{"formula": "amorphous In91Mg9 oxide", "xc": "r2SCAN+rVV10", "remark": "a learned potential made the glass; this method failed its lab check; its conductivities tend to be low", "thermal conductivity at 600 K from Allen-Feldman theory [W/mK]": 0.906}
{"formula": "glassy Si₀.₉₁B₀.₀₉O₁.₉₅₅", "xc": "r2SCAN+rVV10", "remark": "a learned potential made the glass; the cells have voids; this method failed its lab check; its conductivities tend to be low", "thermal conductivity at 100 K from Allen-Feldman theory [W/mK]": 0.455, "thermal conductivity at 150 K from Allen-Feldman theory [W/mK]": 0.634, "thermal conductivity at 200 K from Allen-Feldman theory [W/mK]": 0.760, "thermal conductivity at 250 K from Allen-Feldman theory [W/mK]": 0.851, "thermal conductivity at 400 K from Allen-Feldman theory [W/mK]": 1.02, "thermal conductivity at 500 K from Allen-Feldman theory [W/mK]": 1.07}
{"formula": "glassy B–N–H (48 at.% B, 44 at.% N and 8 at.% H, 2.924 g/cc)", "xc": "r2SCAN+rVV10", "remark": "a learned potential made the glass; this method failed its lab check; its conductivities tend to be low", "thermal conductivity at 100 K from Allen-Feldman theory [W/mK]": 0.463, "thermal conductivity at 150 K from Allen-Feldman theory [W/mK]": 0.882, "thermal conductivity at 200 K from Allen-Feldman theory [W/mK]": 1.31, "thermal conductivity at 250 K from Allen-Feldman theory [W/mK]": 1.70, "thermal conductivity at 400 K from Allen-Feldman theory [W/mK]": 2.52, "thermal conductivity at 500 K from Allen-Feldman theory [W/mK]": 2.85}
{"formula": "amorphous As39Se48Te13", "xc": "r2SCAN+rVV10", "remark": "a learned potential made the glass; this method failed its lab check; its conductivities tend to be low", "thermal conductivity at 600 K from Allen-Feldman theory [W/mK]": 0.143}
{"formula": "glassy SiZrOxNy (Si:Zr = 75:25, O:N = 44:56)", "xc": "r2SCAN+rVV10", "remark": "a learned potential made the glass; this method failed its lab check; its conductivities tend to be low", "thermal conductivity at 100 K from Allen-Feldman theory [W/mK]": 0.391, "thermal conductivity at 150 K from Allen-Feldman theory [W/mK]": 0.581, "thermal conductivity at 200 K from Allen-Feldman theory [W/mK]": 0.726, "thermal conductivity at 250 K from Allen-Feldman theory [W/mK]": 0.836, "thermal conductivity at 400 K from Allen-Feldman theory [W/mK]": 1.03, "thermal conductivity at 500 K from Allen-Feldman theory [W/mK]": 1.11}
{"formula": "glassy Al₀.₅Mg₀.₄Si₀.₁O₁.₃₅", "xc": "r2SCAN+rVV10", "remark": "a learned potential made the glass; this method failed its lab check; its conductivities tend to be low", "thermal conductivity at 600 K from Allen-Feldman theory [W/mK]": 1.67}
{"formula": "glassy Ge₃₆Se₂₉Te₃₅", "xc": "r2SCAN+rVV10", "remark": "a learned potential made the glass; this method failed its lab check; its conductivities tend to be low", "thermal conductivity at 100 K from Allen-Feldman theory [W/mK]": 0.130, "thermal conductivity at 150 K from Allen-Feldman theory [W/mK]": 0.136, "thermal conductivity at 200 K from Allen-Feldman theory [W/mK]": 0.139, "thermal conductivity at 250 K from Allen-Feldman theory [W/mK]": 0.140, "thermal conductivity at 400 K from Allen-Feldman theory [W/mK]": 0.142, "thermal conductivity at 500 K from Allen-Feldman theory [W/mK]": 0.142}
{"formula": "amorphous As26In17Se57", "xc": "r2SCAN+rVV10", "remark": "a learned potential made the glass; this method failed its lab check; its conductivities tend to be low", "thermal conductivity at 600 K from Allen-Feldman theory [W/mK]": 0.176}
{"formula": "glassy Si₀.₆₉P₀.₂₁Sr₀.₁O₂.₀₀₅", "xc": "r2SCAN+rVV10", "remark": "a learned potential made the glass; the cells have voids; this method failed its lab check; its conductivities tend to be low", "thermal conductivity at 100 K from Allen-Feldman theory [W/mK]": 0.394, "thermal conductivity at 150 K from Allen-Feldman theory [W/mK]": 0.532, "thermal conductivity at 200 K from Allen-Feldman theory [W/mK]": 0.628, "thermal conductivity at 250 K from Allen-Feldman theory [W/mK]": 0.699, "thermal conductivity at 400 K from Allen-Feldman theory [W/mK]": 0.829, "thermal conductivity at 500 K from Allen-Feldman theory [W/mK]": 0.877}
{"formula": "glassy In₀.₆Sn₀.₂₄Si₀.₁₆O₁.₇", "xc": "r2SCAN+rVV10", "remark": "a learned potential made the glass; this method failed its lab check; its conductivities tend to be low", "thermal conductivity at 100 K from Allen-Feldman theory [W/mK]": 0.390, "thermal conductivity at 150 K from Allen-Feldman theory [W/mK]": 0.508, "thermal conductivity at 200 K from Allen-Feldman theory [W/mK]": 0.588, "thermal conductivity at 250 K from Allen-Feldman theory [W/mK]": 0.643, "thermal conductivity at 400 K from Allen-Feldman theory [W/mK]": 0.729, "thermal conductivity at 500 K from Allen-Feldman theory [W/mK]": 0.755}
{"formula": "glassy Ge₄₀Sb₂₉Se₃₁", "xc": "r2SCAN+rVV10", "remark": "a learned potential made the glass; this method failed its lab check; its conductivities tend to be low", "thermal conductivity at 100 K from Allen-Feldman theory [W/mK]": 0.167, "thermal conductivity at 150 K from Allen-Feldman theory [W/mK]": 0.177, "thermal conductivity at 200 K from Allen-Feldman theory [W/mK]": 0.181, "thermal conductivity at 250 K from Allen-Feldman theory [W/mK]": 0.183, "thermal conductivity at 400 K from Allen-Feldman theory [W/mK]": 0.185, "thermal conductivity at 500 K from Allen-Feldman theory [W/mK]": 0.186}
{"formula": "glassy As₄₂S₅₈", "xc": "r2SCAN+rVV10", "remark": "a learned potential made the glass; this method failed its lab check; its conductivities tend to be low", "thermal conductivity at 600 K from Allen-Feldman theory [W/mK]": 0.188}